DFT (PBEsol) gives ordered KCl0.5Br0.5 in R-3m a unit-cell volume (hexagonal axes, 12 atoms) of 388.5 Å³.

DFT (PBEsol) gives BaAg2SnS2Se2 in C2 a unit-cell volume (16 atoms) of 411.1 Å³.

DFT-LDA gives MgCd2HgSe4 in I-42m a unit-cell volume of 432.3 Å³ and a number of formula units Z of 2.

DFT-LDA predicts that CdCN2 in I-42d has a unit-cell volume of 510.3 Å³ and a number of formula units Z of 8.

r2SCAN meta-GGA predicts that CuHg2AlSe4 in I-4 has a unit-cell volume (16 atoms) of 403.7 Å³ and a volume per atom of 25.23 Å³.

DFT (PBEsol) predicts that Rb3TaS4 in I-43m has a unit-cell volume (Z = 2) of 505.6 Å³.

HSE06 hybrid DFT gives Rh5Ni in P4/mmm a unit-cell volume (6 atoms) of 78.17 Å³.

SCAN predicts that Ca2CdP2 in P3m1 has a unit-cell volume (5 atoms) of 120.7 Å³.

r2SCAN meta-GGA predicts that Cd5OS4 in I-4m2 has a unit-cell volume of 463.0 Å³ and a number of atoms in the cell of 20.

r2SCAN meta-GGA predicts that Ge in Cmcm has a unit-cell volume (8 atoms) of 183.2 Å³ and a volume per atom of 22.90 Å³.

r2SCAN+D3(BJ) gives HBiSe2O6 in Cc a unit-cell volume of 585.3 Å³ and a number of atoms in the cell of 40.

r2SCAN meta-GGA gives Tb3GaO6 in Cmc2_1 a unit-cell volume of 537.2 Å³ and a number of formula units Z of 4.

r2SCAN+SOC predicts that Ta3Sn in Pm-3n has a unit-cell volume of 148.3 Å³, a number of formula units Z of 2 and a volume per atom of 18.54 Å³.

PET-OMat-S (machine-learned potential) gives Sc4PAsBi2 in P2/m a unit-cell volume (8 atoms) of 185.7 Å³.

r2SCAN meta-GGA predicts that MgZn2IrO6 in R3 has a unit-cell volume (hexagonal axes, Z = 3) of 314.4 Å³.

r2SCAN+rVV10 gives gamma-gallium selenide in R3m a unit-cell volume (hexagonal axes) of 294.9 Å³, a number of atoms in the cell of 12 and a volume per atom of 24.57 Å³.